Formula, Space group, Case, Method, Result
Al₂CTe, I4̄2d, -, r²SCAN, mean phonon frequency ⟨ω⟩ for Al atoms 309 1/cm; mean phonon frequency ⟨ω⟩ for C atoms 582 1/cm; mean phonon frequency ⟨ω⟩ for Te atoms 124 1/cm
ScMgAuGa, F-43m, 197Au Mössbauer spectrum, r²SCAN, Au quadrupole splitting 0.00 mm/s